Computed values

Calculations on orthorhombic Pb$_3$SeTe$_2$ (Immm) with PET-MAD-S 1.6 (machine-learned potential) yield a volume of 33.3 Å^3/atom.
Calculations on Mn3C2 (R-3c) with r2SCAN yield a volume of 9.5 Å^3/atom.
Calculations on triclinic BeCu$_2$S$_3$SeSn (P1) with HSE06 yield a volume of 19.3 Å^3/atom.
With HSE06, we obtain for RuGaCl6 (R-3) a volume of 21.0 Å^3/atom.
With BEEF-vdW, we obtain for TiPtTe4 (P-3m1) a volume of 28.3 Å^3/atom.
Calculations on orthorhombic Cu$_3$PtSr$_2$ (Pmm2) with r2SCAN yield a volume of 22.2 Å^3/atom.
Calculations on TiMnPtAl (F-43m) with r2SCAN yield a volume of 13.6 Å^3/atom.
Calculations on Gd6NiCl10 (P-1) with r2SCAN+rVV10 yield a volume of 27.4 Å^3/atom.